At the DFT-PBEsol level, anatase titanium dioxide shows a cell volume of 136.2 Å³ and a number of atoms in the cell of 12. According to DFT-HSE06, In$_2$Al$_2$PSb$_2$As [C2] has a conventional cell volume of 445.0 Å³, a number of formula units Z of 2 and a volume per atom of 27.81 Å³. At the DFT-r2SCAN level, Al$_3$BN$_3$Sb [P3m1] shows a unit cell volume of 104.0 Å³ and a number of atoms in the cell of 8. At the DFT-r2SCAN level, K$_2$BeS$_2$ [P2$_1$/c] shows a volume of the conventional unit cell of 526.4 Å³ and a number of formula units Z of 4. According to mBEEF, Ta$_2$CoAl$_3$ [R-3m] has a cell volume V (hexagonal axes, 18 atoms) of 256.5 Å³ and a volume per atom of 14.25 Å³. At the DFT-PBEsol level, Pb$_3$HgS$_3$Se [Pm] shows a unit-cell volume of 244.8 Å³ and a number of atoms in the cell of 8. At the vdW-DF-cx level, Bi$_2$Sn$_2$Te$_5$ [P-3m1] shows a unit cell volume (9 atoms) of 295.3 Å³ and a volume per atom of 32.81 Å³. At the DFT-r2SCAN level, AlCu [Pmma] shows a cell volume of 51.96 Å³, a number of atoms in the cell of 4 and a volume per atom of 12.99 Å³. At the DFT-PBEsol level, α-Ta2C [P-3m1] shows a unit cell volume of 40.83 Å³ and a number of formula units Z of 1. At the PET-OMat-S (machine-learned potential) level, Mn$_3$Fe$_5$ [Im-3m] shows a unit cell volume (Z = 2) of 178.8 Å³. At the PET-OMat-S (machine-learned potential) level, Hf3ZrCN3 [I4mm] shows a unit cell volume of 192.2 Å³ and a number of formula units Z of 2. According to DFT-r2SCAN, AgCu [P4/nmm] has a cell volume of 57.50 Å³ and a number of atoms in the cell of 4. According to MACE-MPA-0 (machine-learned potential), quartz-type germanium dioxide has a volume of the unit cell (9 atoms) of 129.3 Å³. At the MACE-MPA-0+D3(BJ) (machine-learned potential) level, SbNbO4 [Pmn21] shows a volume of the unit cell (Z = 2) of 189.4 Å³ and a volume per atom of 15.79 Å³. At the DFT-PBEsol level, Pb$_2$LaTaO$_6$ [C2/m] shows a volume of the conventional unit cell of 305.1 Å³ and a number of atoms in the cell of 20. At the DFT (LDA) level, NiCuIn [P3m1] shows a conventional cell volume (6 atoms) of 80.30 Å³. According to PET-MAD-S 1.6 (machine-learned potential), AgInSTe [I2$_1$2$_1$2$_1$] has a unit cell volume (Z = 4) of 461.1 Å³ and a volume per atom of 28.82 Å³. At the TM level, Ta$_4$C$_3$P [R-3m] shows a cell volume V (hexagonal axes, Z = 3) of 293.4 Å³ and a volume per atom of 12.22 Å³. At the PET-OMat-S (machine-learned potential) level, PbAg$_2$S$_2$ [P-3m1] shows a cell volume V of 113.5 Å³, a number of formula units Z of 1 and a volume per atom of 22.69 Å³. At the SCAN+rVV10 level, ZrSnSe$_4$ [P2/m] shows a volume of the conventional unit cell of 159.6 Å³, a number of atoms in the cell of 6 and a volume per atom of 26.59 Å³. At the BEEF-vdW level, zirconium trichloride [P6$_3$/mcm] shows a cell volume (8 atoms) of 235.6 Å³. According to r2SCANh, PbMg$_7$Zn$_{24}$O$_{32}$ [P1] has a unit-cell volume (Z = 1) of 764.8 Å³. At the DFT-PBEsol level, lanthanum chromite [Pm-3m] (remark: not the ground state) shows a conventional cell volume (Z = 1) of 57.11 Å³. According to DFT-PBEsol, CaGa$_6$ [P4/mmm] has a volume of the unit cell (7 atoms) of 136.5 Å³ and a volume per atom of 19.50 Å³. At the MACE-MPA-0 (machine-learned potential) level, A15 V$_3$Ni shows a unit cell volume of 100.7 Å³ and a number of formula units Z of 2. According to SCAN+rVV10, Au$_2$InGaTe$_4$ [I-42m] has a unit cell volume (16 atoms) of 486.3 Å³. At the DFT-PBEsol level, RbKNaP [F-43m] shows a cell volume of 443.3 Å³, a number of atoms in the cell of 16 and a volume per atom of 27.71 Å³. At the DFT-r2SCAN level, Ag2S [Cmcm] shows a unit cell volume (Z = 4) of 244.6 Å³ and a volume per atom of 20.38 Å³. According to DFT-r2SCAN, Al3Ge [Cmcm] has a conventional cell volume (Z = 20) of 1429 Å³ and a volume per atom of 17.86 Å³. At the DFT-PBEsol level, SiC [C2/m] shows a unit cell volume of 171.8 Å³ and a number of formula units Z of 8. According to DFT-r2SCAN, Mn$_4$Ga$_3$Ge [I4/mmm] has a unit cell volume of 226.6 Å³ and a number of formula units Z of 2. According to DFT-r2SCAN, NiAlSi$_2$ [P3m1] has a conventional cell volume of 737.8 Å³, a number of atoms in the cell of 48 and a volume per atom of 15.37 Å³.